r2SCAN run on rhombohedral Br2Pd (space group #148) finished: calculated bandgap = 1.36 eV
PET-OMAD-S (machine-learned potential) run on Li2InAlSSe3 (space group P1) finished: Hill-averaged shear modulus GH = 15.51 GPa, Hill Young's modulus EH = 40.79 GPa, polycrystalline Poisson's ratio ν (Hill average) = 0.315, longitudinal sound velocity vl (polycrystalline) = 3.904 km s⁻¹, aggregate shear-wave velocity VS = 2.030 km s⁻¹, elastic Debye temperature θD = 236.4 K
r²SCAN+rVV10 run on P63/mmc MnAs(10-10) on I-42m Cu2CdGeSe4(001) finished: smallest cross-interface atomic separation = 2.38 Å, interface dipole Δ = 0.01 eV
r²SCAN+U run on trigonal BaF6HgNi (space group #163) finished: hole effective density of states (Nv) at 300 K = 4.3e+21 cm⁻³, energy separation to the next valence band of the same spin = 0.00 eV, ΔE to VB top of opposite spin = 0.07 eV
HSE06 run on Co3PtSi8 (space group Pm-3m) (remark: doubtful) finished: enthalpy of mixing ΔH_mix from the Fm-3m end members CoSi2 and PtSi2 = -3.398 meV/atom
r²SCAN+rVV10 run on trigonal Ga2Mg2SSe4 (space group #164) finished: Ga quadrupolar coupling magnitude = 25.7 MHz, highest Ga NQR frequency = 12.8 MHz, S-site Vzz = -2.04 ×10²¹ V/m², EFG asymmetry parameter η at the S site = 0.00, S quadrupolar coupling magnitude = 3.43 MHz, highest S NQR frequency = 1.72 MHz
r2SCAN run on trigonal Au4Ba3In2Mg2 (space group #164) finished: R(450 nm) = 61 %, R(550 nm) = 67 %, R(633 nm) = 62 %, R(650 nm) = 62 %
a hydrogen-like model (on r²SCAN's band mass) run on zinc-blende GaAs (space group F-43m), interstitial In (remark: a hydrogen-like estimate) finished: depth of the defect donor level below the conduction band edge (DD-RSH-CAM functional) = 0.01 eV
r2SCAN run on hexagonal AsC2Hf2PTa2 (space group #186) finished: ΔEf = -0.99 eV atom⁻¹
r2SCAN run on orthorhombic Ag5La6Sc (space group #65) finished: width of the hyperbolic region = 0.00 eV, mean ε2 over 800–2500 nm (interband only, no Drude term) = 46
r2SCAN run on NaHSO4·H2O (space group Cc) finished: mass-specific isochoric heat capacity at 298 K = 1.02 kJ/(kg K)
r2SCAN run on palmierite-type Ba3Nb2O8 (space group R-3m) finished: wavenumber of the lowest-lying optical phonon at the Brillouin zone centre (negative if imaginary) = -48.78 cm-1, mean electronic dielectric constant ε∞ = 3.560, long-wavelength index of refraction (isotropic average) = 1.887, optical anisotropy Δn (ne − no) = 0.031
r2SCAN run on trigonal Mg30O40Zn8Zr (space group #143) finished: volumetric mass density = 4.35 g/cm³, ΔE vs. competing phases = 94 meV/atom, cohesive energy (E_coh) = 4.95 eV atom⁻¹
r2SCAN run on orthorhombic GeNbRu (space group #62) finished: imaginary part of the interband dielectric function at 3 eV = 20, imaginary part of the interband dielectric function at 5 eV = 11
r²SCAN+rVV10 run on W5Si3(110) [I4/mcm] grown on Ag3AsS4(010) [Pmn21] (remark: this method failed a lab check: work of separation) finished: work of separation = 2.81 J/m²
r²SCAN+U run on monoclinic Ba2Cu2O6Pt (space group #8) finished: Néel temperature = 27 K, MFA critical temperature Tc = 42 K, θCW = 18 K, bandwidth of the spin-wave dispersion = 35 meV, highest magnon speed = 5.9 km s⁻¹, slowest spin-wave velocity vsw = 1.4 km s⁻¹